DFT results

According to PBE, Zn₇HgS₈ [No. 156] has a unit cell volume of 335.3 Å³ and a number of formula units Z of 1.